Crystal  Symmetry  Functional  Result
SrGaWO<sub>5</sub>  C2/c  r2SCAN+U  Ga quadrupolar coupling magnitude 15.9 MHz; highest NQR transition frequency for Ga 8.16 MHz; zz component of the W electric-field-gradient tensor in its principal axis system -26.0 ×10²¹ V/m²; EFG asymmetry (W) 0.41
Cs<sub>3</sub>RbCr<sub>2</sub>O<sub>8</sub>  P-3m1  r2SCAN meta-GGA  Cr quadrupolar coupling magnitude 3.69 MHz; highest NQR transition frequency for Cr 1.85 MHz
C9H10ClFO2S  P-1  r2SCAN+rVV10  Cl quadrupolar coupling magnitude 68.5 MHz; highest NQR transition frequency for Cl 34.2 MHz; zz component of the F electric-field-gradient tensor in its principal axis system 27.3 ×10²¹ V/m²; EFG asymmetry (F) 0.17
RbVOF3  Pbam  r2SCAN+U  V quadrupolar coupling magnitude 5.12 MHz; highest NQR transition frequency for V 1.09 MHz; zz component of the O electric-field-gradient tensor in its principal axis system -2.34 ×10²¹ V/m²; EFG asymmetry (O) 0.57; O quadrupolar coupling magnitude 1.45 MHz; highest NQR transition frequency for O 0.412 MHz
Y<sub>3</sub>Rh<sub>9</sub>Si<sub>2</sub>Bi<sub>3</sub>  P-62m  r2SCAN meta-GGA  Bi quadrupolar coupling magnitude 57.6 MHz; highest NQR transition frequency for Bi 9.19 MHz
Cs2CeCu2Se4  #12  r2SCAN+rVV10  Cu quadrupolar coupling magnitude 6.84 MHz; highest NQR transition frequency for Cu 3.61 MHz
RbLiSiH6  P312  r2SCAN meta-GGA  H quadrupolar coupling magnitude 0.063 MHz; highest NQR transition frequency for H 0.052 MHz
ZrMnAl<sub>2</sub>  Cmcm  r2SCAN meta-GGA  Mn quadrupolar coupling magnitude 27.2 MHz; highest NQR transition frequency for Mn 7.24 MHz; zz component of the Al electric-field-gradient tensor in its principal axis system 1.68 ×10²¹ V/m²; EFG asymmetry (Al) 0.11; Al quadrupolar coupling magnitude 5.95 MHz; highest NQR transition frequency for Al 1.78 MHz